{"formula": "hexagonal MoTe₂ (0001)/TaVO₅ (010) heterojunction", "xc": "r2SCAN+rVV10 with HSE06 band edges", "Ev(MoTe₂) - Ev(TaVO₅) [eV]": 3.26, "Ec(MoTe₂) - Ec(TaVO₅) [eV]": 0.97}
{"formula": "Sr₅CaSb₄", "sg": "C2/m, #12", "xc": "r2SCAN+rVV10", "second-order elastic constant C44 [GPa]": 15.1, "second-order elastic constant C55 [GPa]": 6.9, "second-order elastic constant C66 [GPa]": 21.5, "second-order elastic constant C15 [GPa]": 6.2, "second-order elastic constant C25 [GPa]": -1.8, "second-order elastic constant C35 [GPa]": 0.6}
{"formula": "Sc₅RhPt₂", "sg": "Pbam, #55", "xc": "r²SCAN", "volume [Å^3/atom]": 19}
{"formula": "V₂Ni₈Pt", "sg": "C2/m, #12", "xc": "r²SCAN", "V-3d N(EF) per eV per V atom": 1.02, "Ni-3d N(EF) per eV per Ni atom": 0.88, "Pt-5d N(EF) per eV per Pt atom": 0.43}
{"formula": "HfCuZn", "sg": "Immm, #71", "xc": "r²SCAN", "volume [Å^3/atom]": 16}
{"formula": "BaAuAl₂", "sg": "Cmcm, #63", "xc": "r²SCAN", "second-order elastic constant C44 [GPa]": 22.0, "second-order elastic constant C55 [GPa]": 49.6, "second-order elastic constant C66 [GPa]": 18.8}
{"formula": "HgMn₃I₈", "sg": "R3̄m, #166", "xc": "r2SCAN+U+rVV10", "E above hull [meV per atom]": 15, "theoretical density [g cm⁻³]": 5.51, "formation energy with SOC [eV per atom]": -0.689}
{"formula": "NaHgSbSe₄", "sg": "I4̄, #82", "xc": "r²SCAN", "formation energy from the elements [eV per atom]": -0.4}
{"formula": "Ba₂SnS₄", "sg": "P2₁/c, #14", "case": "free holes", "xc": "r2SCAN + SOC", "maximum PF/τ at 300 K [×10¹⁰ W/(m K² s)]": 7.1, "maximum PF/τ at 600 K [×10¹⁰ W/(m K² s)]": 6.6, "maximum PF/τ at 900 K [×10¹⁰ W/(m K² s)]": 5.8}
{"formula": "CuNb₄S₈", "sg": "F4̄3m, #216", "xc": "GGA-PBEsol", "bulk modulus K [GPa]": 91}
{"formula": "CsYZnSe₃", "sg": "Cmcm, #63", "case": "mobile electrons", "xc": "r2SCAN + SOC", "maximum PF/τ at 300 K [×10¹⁰ W/(m K² s)]": 7.9, "maximum PF/τ at 600 K [×10¹⁰ W/(m K² s)]": 19, "maximum PF/τ at 900 K [×10¹⁰ W/(m K² s)]": 32}
{"formula": "NbFe₆Ga₅", "sg": "Cmmm, #65", "xc": "BEEF-vdW", "volume [Å^3/atom]": 13}
{"formula": "UCu₄Ag", "sg": "F4̄3m, #216", "xc": "r²SCAN", "total magnetic moment per atom [μB/atom]": 0.0}
{"formula": "amorphous SiN₁.₃₃₃", "case": "Hf_Si defect, mean over sites", "xc": "r²SCAN", "remark": "the same calculation in HSE06 failed its lab check in oxides; a learned potential made the glass", "(0/+) level relative to the valence band maximum [eV]": 0.05, "(-/0) level relative to the valence band maximum [eV]": 2.58}
{"formula": "MgMoRh₂", "sg": "P4/mmm, #123", "xc": "GGA-PBEsol", "elastic stiffness c33 [GPa]": 220.2, "elastic stiffness c44 [GPa]": 121.7, "intraband plasma frequency ωp (isotropic average) [eV]": 6.362, "in-plane Drude plasma frequency [eV]": 6.230, "c-axis Drude plasma frequency [eV]": 6.619, "orientationally averaged ρλ figure of merit [10⁻¹⁶ Ω m²]": 7.344}
{"formula": "zinc blende ZnSe", "sg": "F4̄3m, #216", "case": "Li_Zn-V_Se associate", "xc": "r²SCAN", "(-/+) level relative to the valence band maximum [eV]": 1.31}